## AlInSe$_2$ (space group P$\bar{1}$, #2)
r2SCAN with spin–orbit coupling results
valence-band spin splitting: 0.00 meV
linear-in-k valence-band spin-splitting parameter: 0.00 eV Å
spin-orbit-induced spin splitting in the conduction band: 0.00 meV
spin-splitting coefficient α for conduction electrons: 0.00 eV Å